{"formula": "BaCu2Ga", "sg": "P63/mmc", "case": "spin-orbit: if heavy", "xc": "r2SCAN", "r2SCAN resistivity of a square wire of width 8 nm at room temperature, including any spin-orbit correction [uOhm cm]": 26.0}
{"formula": "MgIn5S8", "sg": "F-43m", "xc": "r2SCAN", "r2SCAN resistivity of a square wire of width 8 nm at room temperature, including any spin-orbit correction [uOhm cm]": 132.1, "τ_Drude(300 K) [fs]": 6.41, "phonon-limited resistivity at 77 K from the Ziman formula (r2SCAN, including any spin-orbit correction) [uOhm cm]": 15.06, "unscreened plasma frequency ω_p from the r²SCAN functional [eV]": 2.80, "temperature coefficient of the phonon-limited resistivity at room temperature (r2SCAN, with any spin-orbit correction) [% per K]": 0.368, "ρ_max/ρ_min over directions (r2SCAN, SOC-corrected where applicable)": 1.00}